| Crystal | Space group | Functional | Net moment per formula unit [μB] |
|---|---|---|---|
| La3Cu3Bi4 | I-43d | HSEsol | 0.00 |